Simulation summary

Calculations on BaAgMgF6 [C2/m, monoclinic] with DFT-r2SCAN yield a shortest Mg–F bond length of 1.94 angstrom, a shortest Ag–F bond length of 2.10 angstrom and a shortest Ba–F bond length of 2.55 angstrom.
With DFT-r2SCAN, we obtain for Ca2Au3Al4Sn [P-4m2] a shortest Au–Al bond length of 2.47 angstrom, a shortest Al–Sn bond length of 2.72 angstrom and a shortest Ca–Al bond length of 3.31 angstrom.
Calculations on GaHfS [P4/nmm, tetragonal] with DFT-r2SCAN yield a smallest gallium–gallium separation d_min of 2.52 angstrom and a shortest Hf–S bond length of 2.65 angstrom.
With DFT-r2SCAN, we obtain for Sr2Ir2InSi [P4mm, tetragonal] a shortest Ir–Si bond length of 2.40 angstrom, a shortest Ir–In bond length of 2.72 angstrom, a shortest Sr–Ir bond length of 3.16 angstrom and a shortest Sr–In bond length of 3.21 angstrom.
With DFT-r2SCAN, we obtain for Nb2PdAu [P4/mmm] a smallest niobium–niobium separation d_min of 2.82 angstrom and a shortest Pd–Au bond length of 2.82 angstrom.
Calculations on Cs5H3At2 [C2/m, monoclinic] with r2SCAN+rVV10 yield a shortest Cs–H bond length of 3.01 angstrom and a shortest Cs–At bond length of 3.87 angstrom.
With r2SCAN+rVV10, we obtain for C8H34Co4N4O18P6 [P-1] a shortest N–H bond length of 1.03 angstrom, a shortest H–C bond length of 1.09 angstrom, a shortest H–P bond length of 1.41 angstrom, a shortest P–O bond length of 1.52 angstrom and a shortest Co–O bond length of 1.93 angstrom.
With DFT-r2SCAN, we obtain for Cs2RbOsO4 [C2, monoclinic] a shortest Os–O bond length of 1.79 angstrom, a shortest Rb–O bond length of 2.89 angstrom and a shortest Cs–O bond length of 2.95 angstrom.